rVV10 gives Sr<sub>4</sub>Zn<sub>3</sub>Ga (space group Pmm2) (remark: doubtful: it includes the strain energy of another functional's geometry) a ΔE<sub>f</sub> of -0.27 eV per atom.